DFT results

DFT-r2SCAN predicts that Y2Hf3CN4 [R-3m] has a volume of the unit cell (hexagonal axes) of 384.3 Å³ and a number of formula units Z of 3.
rigid-ion Morse (force field) predicts that Sr4Ti3O10 [I4/mmm] has a volume of the conventional unit cell (34 atoms) of 435.9 Å³.
DFT-PBEsol predicts that SnCuTi [No. 186] has a conventional cell volume (6 atoms) of 98.26 Å³.
DFT-r2SCAN gives Ta2O9Te2 [No. 14] a cell volume of 776.9 Å³, a number of formula units Z of 4 and a volume per atom of 14.94 Å³.
r2SCAN+rVV10 gives MgLiCsTe2 [No. 12] a unit cell volume (20 atoms) of 685.4 Å³.
DFT-PBEsol predicts that Zn3PdNi2Sc6 [No. 65] has a unit-cell volume (Z = 2) of 407.3 Å³.
DFT-r2SCAN gives alpha-aluminum(III) oxide [No. 167] a unit cell volume (hexagonal axes, Z = 6) of 255.0 Å³.
DFT-r2SCAN predicts that PtHfCa4O8 [No. 10] has a cell volume V of 180.3 Å³ and a number of atoms in the cell of 14.